DFT results

[DFT (r2SCAN)] tetragonal Y4Ni3Al16 in No. 123: shear modulus G = 69.3 GPa, Young's modulus (Y) = 168 GPa, transverse contraction ratio = 0.21, density ρ = 3.98 g cm⁻³, bulk modulus = 96.7 GPa, universal anisotropic index = 0.19
[DFT (r2SCAN)] tetragonal TaNiRhZn in No. 119: shear modulus G = 70.1 GPa, Young's modulus (Y) = 190 GPa, transverse contraction ratio = 0.36, density ρ = 12.4 g cm⁻³, bulk modulus = 222 GPa, universal anisotropic index = 4.3
[r²SCAN+rVV10] trigonal Ge3Te2Se in No. 164: shear modulus G = 49 GPa, Young's modulus (Y) = 114 GPa
[DFT (r2SCAN)] Mg3Hf2NbN6 in C2/m: shear modulus G = 150 GPa, Young's modulus (Y) = 362 GPa, transverse contraction ratio = 0.21, density ρ = 7.68 g cm⁻³, bulk modulus = 204 GPa, universal anisotropic index = 0.38
[DFT (r2SCAN)] monoclinic Sr3Pd2As4 in No. 12: shear modulus G = 33.6 GPa, Young's modulus (Y) = 86.0 GPa, transverse contraction ratio = 0.28, density ρ = 5.98 g cm⁻³, bulk modulus = 62.4 GPa, universal anisotropic index = 0.36
[DFT (r2SCAN)] orthorhombic CuGa2Al6 in No. 71: shear modulus G = 26.0 GPa, Young's modulus (Y) = 70.5 GPa, transverse contraction ratio = 0.36, density ρ = 3.82 g cm⁻³, bulk modulus = 81.5 GPa, universal anisotropic index = 0.13
[DFT (r2SCAN)] monoclinic Cd2Cr3IrS8 in No. 12: shear modulus G = 35 GPa, Young's modulus (Y) = 90 GPa
[DFT (r2SCAN)] VPdPt6 in P4/mmm: shear modulus G = 93.5 GPa, Young's modulus (Y) = 250 GPa, transverse contraction ratio = 0.34, density ρ = 18.5 g cm⁻³, bulk modulus = 252 GPa, universal anisotropic index = 0.29
[r²SCAN+rVV10] rhombohedral Y8PtSb3Te4 in No. 166: shear modulus G = 37.3 GPa, Young's modulus (Y) = 93.4 GPa, transverse contraction ratio = 0.25, density ρ = 6.38 g cm⁻³, bulk modulus = 63.1 GPa, universal anisotropic index = 1.0
[DFT (r2SCAN)] Y2MnPt3Al4 in P-4m2: shear modulus G = 36.8 GPa, Young's modulus (Y) = 100 GPa, transverse contraction ratio = 0.36, density ρ = 8.38 g cm⁻³, bulk modulus = 121 GPa, universal anisotropic index = 0.97
[DFT (r2SCAN)] monoclinic Ge7As6 in No. 12: shear modulus G = 13 GPa, Young's modulus (Y) = 30 GPa
[DFT (r2SCAN)] cubic Y4Rh7As6 in No. 229: shear modulus G = 64.0 GPa, Young's modulus (Y) = 168 GPa, transverse contraction ratio = 0.31, density ρ = 8.67 g cm⁻³, bulk modulus = 148 GPa, universal anisotropic index = 0.23
[DFT (r2SCAN)] Mg3In2Sn in P4/mmm: shear modulus G = 18.5 GPa, Young's modulus (Y) = 49.3 GPa, transverse contraction ratio = 0.33, density ρ = 5.09 g cm⁻³, bulk modulus = 48.5 GPa, universal anisotropic index = 0.33
[DFT (r2SCAN)] tetragonal Fe2Ni5Al in No. 139: shear modulus G = 89.9 GPa, Young's modulus (Y) = 233 GPa, transverse contraction ratio = 0.30, density ρ = 8.09 g cm⁻³, bulk modulus = 193 GPa, universal anisotropic index = 1.2
[DFT (r2SCAN)] PdSi9 in P-3m1: shear modulus G = 61 GPa, Young's modulus (Y) = 153 GPa
[r²SCAN+rVV10] Hg3Cd2ZnP12 in C2221: shear modulus G = 26 GPa, Young's modulus (Y) = 65 GPa